DFT results

1. CrMgO4 in No. 12: r²SCAN electron effective mass m_n* (density of states) 6.9 m_0, effective density of states at the conduction band edge at room temperature 4.6e+20 per cm³, ΔE to next CB 0.01 eV, m_h* 6.7 m_0, m_dh* 11 m_0, effective DOS N_v (T = 300 K) 8.6e+20 per cm³